formula	space group	system	method	remark	result
gadolinium ditelluride	P4/nmm	+2% [001] uniaxial strain, lateral dimensions fixed	mBEEF	-	spin polarization near the Fermi level -16.19 %; highest spin magnetic moment among all atomic sites 6.842 μB
cobalt(II) oxide	F-43m	parallel spins	DFT (PBEsol)	doubtful	spin polarization near the Fermi level 7.44 %